{"formula": "C3S2", "sg": "Cmce", "xc": "BSE on r2SCAN", "carbon K-edge XANES linear dichroic signal [Mb]": 6.70, "energy of the first C K-edge peak below the conduction band minimum (BSE) [eV]": 2.9}